Simulation summary

Crystal; Space group; Method; Remark; ΔE_mix vs. P6/mmm ZrB₂ and P6/mmm ZrAl₂ [meV per atom]
Zr4Al5B3; P-6m2; r2SCAN+D3(BJ)-ATM; doubtful: the cell and its end members may not have kept one structure; 274.8